| compound | space group | system | method | remark | E_vac − EF [eV] |
|---|---|---|---|---|---|
| (101)-oriented CeRh₂As₂ surface | P4/nmm | - | r²SCAN | - | 3.21 |
| (111)-oriented YV₂Al₂₀ surface | Fd-3m | Y-terminated, with 3 Al beneath | r²SCAN | - | 3.93 |
| VAu5 | Cmmm | (110) surface, ending in Au over V | r²SCAN | - | 4.67 |
| (110)-oriented Y₄C₃ surface | I-43d | terminated by half a plane of Y, with Y beneath | r²SCAN | - | 2.91 |
| NiSbTe | P213 | (110) surface, 8.9 Å film | HSE | - | 4.57 |
| HfNiCuIn | F-43m | (100) surface, ending in half a plane of NiCu over HfIn | r²SCAN | - | 4.26 |
| (110)-oriented Mn₅Pt₅Sb₄ surface | I-4 | - | r²SCAN | - | 4.65 |
| (101)-oriented Sr₂CoO₄ surface | I4/mmm | terminated by half a plane of O, with Sr beneath | r²SCAN | - | 3.34 |
| Rh3Ni | Pmmm | (110) surface, 4.3 Å film | r²SCAN | doubtful | 5.10 |
| (12-32)-oriented SrRh₁₂B₆ surface | R-3m | - | r²SCAN | - | 4.29 |
| (10-10)-oriented RbMo₃Te₃ surface | P6₃/m | - | RPBE | - | 2.81 |
| (121)-oriented YW₄C₄ surface | I4/m | - | r²SCAN | - | 4.40 |
| (010)-oriented Zr₂Se surface | Pnnm | Zr-terminated, with ZrSe beneath | r²SCAN | - | 3.84 |
| (111)-oriented RuRhGa₂ surface | Fm-3m | Rh-terminated, with Ga beneath | r²SCAN | - | 4.69 |
| (100)-oriented Ir₂Pt surface | I4/mmm | 9.6 Å thick film | GGA-PBEsol | - | 5.10 |
| Ru3Ni | P-6m2 | (11-20) surface, 5.3 Å film | r²SCAN | doubtful | 4.43 |